Q: What does GAM give for PbMoF6 in R-3?
A: The unit cell volume (hexagonal axes, Z = 3) is 450.7 Å³.

Q: What does r2SCAN give for Sr2Ag3In in Cm?
A: The unit cell volume (Z = 2) is 319.2 Å³ and the volume per atom is 26.60 Å³.

Q: What does r²SCAN+rVV10 give for Ga3CsS5 in P21/c, No. 14?
A: The unit cell volume is 935.6 Å³ and the number of atoms in the cell is 36.

Task: estimate the r²SCAN+U result for UK2Si6O15 in C2/c, No. 15.
Answer: unit cell volume 1363 Å³ and number of atoms in the cell 96

Task: estimate the r2SCAN result for AlAs in P42/mnm, No. 136.
Answer: unit cell volume (8 atoms) 191.7 Å³

Task: estimate the r2SCAN result for Hf7Li8N12 in C2/m, No. 12.
Answer: unit cell volume (54 atoms) 568.6 Å³ and volume per atom 10.53 Å³

Task: estimate the HSE06+D3 result for PbCl2 in P4/nmm, No. 129.
Answer: unit cell volume 152.4 Å³, number of formula units Z 2 and volume per atom 25.40 Å³

Task: estimate the PET-MAD-S 1.6 (machine-learned potential) result for VCuMgO4 in Cmcm, No. 63.
Answer: unit cell volume (28 atoms) 306.1 Å³

Q: What does PBEsol give for A15 GaV3 in Pm-3n, No. 223?
A: The unit cell volume is 105.5 Å³ and the number of formula units Z is 2.

Q: What does HSE06+D3 give for Na2MgC2O6 in R-3, No. 148?
A: The unit cell volume (hexagonal axes) is 334.6 Å³, the number of atoms in the cell is 33 and the volume per atom is 10.14 Å³.

Q: What does r2SCAN give for M-carbon (C) in C2/m, No. 12?
A: The unit cell volume is 94.58 Å³, the number of atoms in the cell is 16 and the volume per atom is 5.911 Å³.

Task: estimate the r²SCAN+U result for Mn3Fe3P4O16 in P21, No. 4.
Answer: unit cell volume (52 atoms) 617.8 Å³

Q: What does r²SCAN+rVV10 give for Hg3SeS2 in P42/mnm, No. 136?
A: The unit cell volume (Z = 4) is 672.2 Å³.

Q: What does PBEsol give for Mo2N in P-31m, No. 162?
A: The unit cell volume (Z = 3) is 107.7 Å³.

Q: What does PBEsol give for KTlS in Pnma, No. 62?
A: The unit cell volume is 348.6 Å³ and the number of formula units Z is 4.

Q: What does PET-OMAD-S (machine-learned potential) give for Sc6Sb2PS3 in C2/m, No. 12?
A: The unit cell volume is 472.0 Å³ and the number of formula units Z is 2.

Task: estimate the r2SCAN result for PtLa2Ge3 in Fmmm, No. 69.
Answer: unit cell volume (48 atoms) 1116 Å³ and volume per atom 23.26 Å³

Task: estimate the PBE+D4 result for Sr2NF in R-3m, No. 166.
Answer: unit cell volume (hexagonal axes, Z = 3) 229.3 Å³

Q: What does LDA give for GeSnC in I41md, No. 109 (remark: doubtful: it relaxed to a cell whose proportions differ from the given one's by over 8%)?
A: The unit cell volume (Z = 4) is 217.6 Å³ and the volume per atom is 18.13 Å³.

Task: estimate the r2SCAN result for PtCoCrV in Pmmm, No. 47.
Answer: unit cell volume 53.44 Å³ and number of atoms in the cell 4

Task: estimate the PBEsol result for AuCe2O4 in I4/mmm, No. 139.
Answer: unit cell volume 198.1 Å³ and number of atoms in the cell 14

Q: What does PBE give for Ruddlesden–Popper Ta2SrLi2O7 in I4/mmm, No. 139?
A: The unit cell volume (24 atoms) is 290.8 Å³.

Q: What does r²SCAN+rVV10 give for VTaB4 in P6/mmm, No. 191?
A: The unit cell volume is 50.70 Å³, the number of formula units Z is 1 and the volume per atom is 8.450 Å³.

Q: What does r2SCAN give for SnZn2Sc3 in Cmmm, No. 65?
A: The unit cell volume is 237.8 Å³ and the number of formula units Z is 2.